TiW4 (space group I4/m) / GGA-PBEsol / lowest optical-branch frequency at the BZ center (negative for an imaginary mode) 153.8 1/cm
Y6Al2SiS14 (space group P3) / r²SCAN (remark: signs depend on the cell's orientation) / nonlinear optical coefficient d33 6.63 pm/V / nonlinear optical coefficient d11 1.87 pm/V / nonlinear optical coefficient d31 -1.51 pm/V / nonlinear optical coefficient d22 0.95 pm/V